[rev-vdW-DF2] Mo1 Se6 W2 in P-6m2, hexagonal: conventional cell volume (Z = 1) = 190.8 Å³
[r²SCAN] orthorhombic potassium cadmium trifluoride: conventional cell volume (Z = 4) = 323.6 Å³, volume per atom = 16.18 Å³
[optB88-vdW] Cs3Sb2Br9 in P-3m1: conventional cell volume (14 atoms) = 521.1 Å³
[r²SCAN] Ba2 Hg2 O12 Tl1 V3 in I4₁/acd, tetragonal: conventional cell volume (Z = 8) = 2504 Å³
[vdW-DF-cx] F1 Mg1 Se1 in C2/m, monoclinic: conventional cell volume = 233.7 Å³, number of atoms in the cell = 12, volume per atom = 19.47 Å³
[r²SCAN] Co1 Mo3 Ti4 in R-3m, rhombohedral: conventional cell volume (hexagonal axes, 24 atoms) = 360.7 Å³
[GGA-PBEsol] C1 Mn2 in I4/mcm, tetragonal: conventional cell volume = 99.32 Å³, number of formula units Z = 4
[HSE] Au1 Rh1 in P-6m2, hexagonal: conventional cell volume = 32.14 Å³, number of formula units Z = 1, volume per atom = 16.07 Å³
[GGA-PBEsol] C4 Nb1 Zr3 in Pm-3m, cubic: conventional cell volume (Z = 1) = 98.03 Å³, volume per atom = 12.25 Å³
[HSE06+D3] KBrF4 in I4/mcm: conventional cell volume = 418.6 Å³, number of formula units Z = 4, volume per atom = 17.44 Å³
[HSE] hafnium lead carbide (Hf₂PbC) in P6₃/mmc, hexagonal: conventional cell volume (Z = 2) = 143.0 Å³
[r²SCAN] Ag1 Bi1 In4 S8 in R3m, rhombohedral: conventional cell volume (hexagonal axes, Z = 3) = 1007 Å³, volume per atom = 23.98 Å³
[r²SCAN] BaAg2SnSe4 in P-42c: conventional cell volume = 450.5 Å³, number of atoms in the cell = 16
[HISS+SOC] Ba2 Lu2 O5 in P4/mmm, tetragonal: conventional cell volume = 153.8 Å³, number of formula units Z = 1, volume per atom = 17.09 Å³
[GGA-PBEsol] Fe2CoB2 in P4/mbm: conventional cell volume (10 atoms) = 82.67 Å³
[PET-MAD-S 1.6 (machine-learned potential)] lautite (CuAsS) in Pnma, orthorhombic: conventional cell volume (12 atoms) = 232.1 Å³, volume per atom = 19.35 Å³
[GGA-PBEsol] Mg2Cd3AuCu2 in C222: conventional cell volume (16 atoms) = 270.3 Å³, volume per atom = 16.89 Å³
[GGA-PBE] HgCd3S3Se in P3m1: conventional cell volume = 217.8 Å³, number of atoms in the cell = 8
[GGA-PBEsol] Cu4 Hg2 Pb1 Se8 Sn1 in Imm2, orthorhombic: conventional cell volume = 792.1 Å³, number of atoms in the cell = 32
[rev-vdW-DF2] B2 Ga1 N2 Sb1 in Fmm2, orthorhombic (remark: doubtful: it relaxed to a cell whose proportions differ from the given one's by over 8%): conventional cell volume (Z = 4) = 353.4 Å³
[r²SCAN] Li3SbNi2O6 in C2/m: conventional cell volume (24 atoms) = 223.5 Å³
[r²SCAN] In5 Pd1 Y3 in P-62m, hexagonal: conventional cell volume (9 atoms) = 216.2 Å³
[GGA-PBE] Ag2 Mg1 in C2/m, monoclinic: conventional cell volume = 220.7 Å³, number of formula units Z = 4, volume per atom = 18.39 Å³
[r²SCAN] Y36CrMo5O72 in P-1: conventional cell volume = 1530 Å³, number of formula units Z = 1